Computed values

r2SCAN+U run on LaMo3(BO3)4 (R32) finished: electron density of states mass = 30 m_e, effective density of conduction states at 300 K = 4.2e+21 per cm³, distance to the next conduction band of its spin = 0.00 eV, hole mass = 11 m_e, hole density of states mass = 8.9 m_e, effective density of valence states at 300 K = 6.7e+20 per cm³
DFT-r2SCAN run on gadolinium tungsten nitride GdWN3 (P2_1/m) finished: calculated band gap = 2.04 eV
DFT-r2SCAN run on Be2TeSe (I-42d) finished: thermal expansion at 300 K (a) = 7.8 ppm/K, thermal expansion at 300 K (b) = 7.8 ppm/K, thermal expansion at 300 K (c) = 8.6 ppm/K
DFT-r2SCAN run on intermetallic MgRh5Ga4 (P4/mmm) (remark: metallic, and in good metals electrons carry most of the heat) finished: bulk over shear modulus = 2.09, longitudinal sound speed = 5.57 km/s, transverse sound speed = 3.01 km/s, mean sound speed = 3.36 km/s, Debye temperature = 417 K, minimum lattice thermal conductivity = 1.1 W/(m K)
r2SCAN+SOC run on Ba2Ca2BiSbS (I4mm), holes (remark: The undoped crystal's own electrons and holes change the coefficient by 10 μV/K or more up to 10¹⁸ per cm³ at 600 K and up to 10¹⁹ at 900 K, and the second set's often at heavier doping and lower temperature too. Those values hang on the gap, and on giving electrons and holes the same relaxation time. r2SCAN usually makes a gap too narrow. HSE06 gives these bands a gap of 0.56 eV) finished: Seebeck coefficient at 600 K (doping 1e+18 per cm³) = 364 μV/K, Seebeck coefficient at 600 K (doping 1e+19 per cm³) = 304 μV/K, Seebeck coefficient at 600 K (doping 1e+20 per cm³) = 136 μV/K, Seebeck coefficient at 600 K (doping 1e+21 per cm³) = 36 μV/K
DFT-r2SCAN run on beryllium zinc selenide BeZnSe2 (P-4m2), +2% uniaxial strain along [001] finished: energy relative to the unstrained cell = 1.805 meV/atom, uniaxial stress, positive in tension = 1.513 GPa
DFT-r2SCAN run on YAu4In (Cmmm) finished: bulk modulus = 112 GPa
PBE0 run on cubic In2O3, Ga–Zn defect pair (Ga_In–Zn_In) (remark: the host may rearrange around Ga_In–Zn_In(+1)) finished: transition level above valence band (+1/0) = 0.90 eV
DFT-r2SCAN run on Ag2V2O7 (C2/m) finished: electrons per atom (filled shells, Ag 4d) = 9.3, band centre from the valence band top (filled shells, Ag 4d) = -2.86 eV, electrons per atom (filled shells, V 3d) = 2.9, band centre from the valence band top (filled shells, V 3d) = -3.74 eV, electrons per atom (filled shells, O 2p) = 4.8, band centre from the valence band top (filled shells, O 2p) = -2.96 eV
DFT-r2SCAN run on hausmannite (Mn3O4) (remark: the highest of several in any direction; with HSE06's ε∞) finished: LO phonon at Γ = 708 cm⁻¹
rev-vdW-DF2 run on Mo3VS2Se6 (Pm), -1.2% biaxial strain in the (001) plane finished: calculated band gap = 0.00 eV
DFT-r2SCAN run on Ti6CoBi2 (P-62m) (remark: metallic, and in good metals electrons carry most of the heat) finished: bulk over shear modulus = 1.94, longitudinal sound speed = 4.83 km/s, transverse sound speed = 2.67 km/s, mean sound speed = 2.97 km/s, Debye temperature = 336 K, minimum lattice thermal conductivity = 0.81 W/(m K)